DFT results

Formula, Symmetry, Method, Result
Ag2As2O7, C2/c, r²SCAN shifted to the HSE06 gap, "index of refraction at 589 nm approximately perpendicular to the bc-plane 1.83; n (λ = 589 nm, E at 3° to c) 4.05; RI at 589 nm (along b) 5.22"
C3H10NO3P, P21, r²SCAN+rVV10 shifted to the HSE06 gap, "RI at 589 nm (along b) 1.57; n (λ = 589 nm, E at 29° to c) 1.57; refractive index at 589 nm in a direction 44° from the a axis 1.60"
C16H10ClCuN5O, P-1, r²SCAN+rVV10 shifted to the HSE06 gap, "refractive index at 589 nm in a direction 32° from the a axis 1.66; n (λ = 589 nm, E at 34° to c) 2.25; refractive index for 589 nm light polarised at an angle of 41° to the b-axis 2.59"
BaCu2O3, Cmmm, r²SCAN shifted to the HSE06 gap, refractive index for 589 nm light polarised parallel to the a-axis 3.18; RI at 589 nm (along b) 2.36; refractive index for 589 nm light polarised parallel to the c-axis 1.88
LaCuFeO4(O2), P1, r²SCAN+U shifted to the HSE06 gap, "refractive index at 589 nm in a direction 31° from the a axis 2.23; n (λ = 589 nm, E at 43° to c) 2.61; refractive index for 589 nm light polarised at an angle of 40° to the b-axis 2.79"
BaAgAuS2, Cmme, r²SCAN shifted to the HSE06 gap, refractive index for 589 nm light polarised parallel to the a-axis 2.89; RI at 589 nm (along b) 3.18; refractive index for 589 nm light polarised parallel to the c-axis 2.82
BaYZn3CoO7, Cmc21, r²SCAN+U shifted to the HSE06 gap, refractive index for 589 nm light polarised parallel to the a-axis 1.99; RI at 589 nm (along b) 2.02; refractive index for 589 nm light polarised parallel to the c-axis 1.99
Au7P10I, P-31m, r²SCAN shifted to the HSE06 gap, ordinary index no at 589 nm (E ⊥ c) 4.60; refractive index for 589 nm light polarised parallel to the c-axis 3.79
K2Sn(NH2)6, R-3, r²SCAN shifted to the HSE06 gap, ordinary index no at 589 nm (E ⊥ c) 1.62; refractive index for 589 nm light polarised parallel to the c-axis 1.67
RbTaTeO6, P-31c, r²SCAN shifted to the HSE06 gap, ordinary index no at 589 nm (E ⊥ c) 1.86; refractive index for 589 nm light polarised parallel to the c-axis 1.73
SrPbU2O8, R-3m, r²SCAN shifted to the HSE06 gap, ordinary index no at 589 nm (E ⊥ c) 2.54; refractive index for 589 nm light polarised parallel to the c-axis 2.49
ZnTeO3, P21/c, r²SCAN shifted to the HSE06 gap, "refractive index at 589 nm in a direction 10° from the a axis 2.02; RI at 589 nm (along b) 2.05; n (λ = 589 nm, E at 29° to c) 2.15"